compound, space group, functional, frequency ω of the strongest infrared-active mode [cm^-1], integrated intensity of the strongest infrared absorption band [km/mol], IR intensity summed over all modes [km/mol], highest polar LO phonon frequency [cm^-1]
BeCdSn2P4, I-4, r2SCAN meta-GGA, 478, 1031, 2829, 528
Rb2TiSi6O15, Cc, r2SCAN meta-GGA, 970, 2668, 21616, 1238
O₆TeY₂, P2₁2₁2₁, r2SCAN meta-GGA, 462, 643, 6882, 767
CuF₇Sb, Imma, r2SCAN and HSE06, 591, 483, 1772, 727
AlCs₆K₃Sb₄, P6₃/mmc, r2SCAN+rVV10 and r2SCAN, 297, 688, 1579, 305
Ba₃CoMn₂O₉, C2/m, r2SCAN+U and PBEsol+U, 386, 2910, 15606, 726
ZnPt3O6, Cmmm, r2SCAN meta-GGA, 639, 1597, 3806, 740
AsBePSi, Cc, r2SCAN meta-GGA, 541, 291, 1093, 596
Cs2CrF6, Fm-3m, r2SCAN+U and HSE06, 600, 1523, 1886, 655
O₆Si₂Ti, C2/c, r2SCAN meta-GGA, 821, 2101, 10515, 1198
V2O3, P-1, r2SCAN+U and HSE06, 509, 1131, 5151, 820
As₂FeO₈Sc, I4̄m2, r2SCAN+U and HSE06, 767, 3530, 10574, 962
MgZnO2, P3m1, r2SCAN meta-GGA, 292, 949, 2268, 737
Cl₅LiYb₂, C2/c, r2SCAN meta-GGA, 197, 183, 1439, 340
AgC₄O₁₂Zn₃, C2, r2SCAN and HSE06, 1370, 3719, 18502, 1566
Li(NH3)B3H8, Cc, r2SCAN+rVV10 and r2SCAN, 2497, 622, 3344, 3555
Cu2ZnSnS4, P-42c, r2SCAN meta-GGA, 245, 413, 1713, 357
LaO₂SSc, P4mm, r2SCAN meta-GGA, 336, 2496, 4538, 579
YAl7N8, Cm, r2SCAN meta-GGA, 644, 2717, 17637, 878
BBa₃O₃Sb, P6₃/mmc, r2SCAN+rVV10 and r2SCAN, 1189, 3644, 5861, 1230
2H-WS2, P63/mmc, r2SCAN+rVV10 and r2SCAN, 356, 7.07, 9.26, 438
BaO₃Si, C2/c, r2SCAN meta-GGA, 1024, 885, 3085, 1118
Cd2UO5, C2/c, r2SCAN meta-GGA, 513, 1699, 6504, 734
Na₄O₅U, I4/m, r2SCAN meta-GGA, 544, 2492, 5529, 688
B₃H₈Na, Pmn2₁, r2SCAN+rVV10 and r2SCAN, 2466, 517, 2669, 2559
C₂H₁₂F₆N₂O₆P₂U₂, P1̄, r2SCAN+rVV10 and HSE06, 1054, 2172, 16062, 3411
CaGe₂N₄Sr, I4̄, r2SCAN meta-GGA, 537, 3795, 8069, 809
O₆Si₂SrV, C2/c, r2SCAN+U and HSE06, 851, 1098, 6821, 1127
CaO₇P₂V, P1̄, r2SCAN+U and HSE06, 1134, 1156, 7430, 1240
AlPt₂SbZr₂, I4̄2d, r2SCAN meta-GGA, 183, 517, 1205, 301
CaSiTeO6, P312, r2SCAN meta-GGA, 577, 2941, 6267, 827
Ag₂GeO₆Te, R3, r2SCAN meta-GGA, 514, 2211, 5639, 699